Simulation summary

According to DFT-r2SCAN, PtRhTi₂ [C2/m, No. 12] has a mean Bader effective charge Q_B of Ti of 1.41 e, a mean Bader effective charge Q_B of Rh of -1.18 e and a mean Bader effective charge Q_B of Pt of -1.65 e. At the DFT-HSE06 level, Ba₂MoO₆Y [I4/mmm, No. 139] shows a max abs(m) in Mo atomic spheres of 0.50 μB.